First-principles data

[r2SCAN] Ti4N5 (#87): median phonon energy weighted by contribution to the resistivity at 77 K = 12 meV
[r2SCAN] Ga8Ge (#69): Im ε_inter at ħω = 0.5 eV = 212, Im ε_inter at ħω = 0.75 eV = 115, Im ε_inter at ħω = 1 eV = 66, Im ε_inter at ħω = 1.25 eV = 47, Im ε_inter at ħω = 1.5 eV = 33, Im ε_inter at ħω = 2 eV = 23
[r²SCAN+rVV10] Na3Sm2TmSe6 (#12): m*h,b = 0.66 m₀, mh* along a = 0.66 m₀, effective hole mass along the ab-plane normal = 1.9 m₀
[HSE06] Sr10N5BrCl4 (#166): calculated band gap with SOC = 2.92 eV
[r²SCAN+U+rVV10] Fe2CrBr8 (Cm): largest sphere-integrated spin magnetisation = 3.84 μ_B
[r2SCAN] Y5PdSe4 (#12): hyperbolic window width = 0.00 eV, average interband contribution to Im(ε) in the 800–2500 nm range = 28
[r2SCAN] MgNiSn3 (C2/m): Im ε_inter at ħω = 0.5 eV = 116, Im ε_inter at ħω = 0.75 eV = 89, Im ε_inter at ħω = 1 eV = 58, Im ε_inter at ħω = 1.25 eV = 40, Im ε_inter at ħω = 1.5 eV = 34, Im ε_inter at ħω = 2 eV = 22
[AM05] TaNb4VC3 (#156), neutral Ta_i, 36-atom cell: DOS within ~0.4 eV of EF = 0.551 states/eV per atom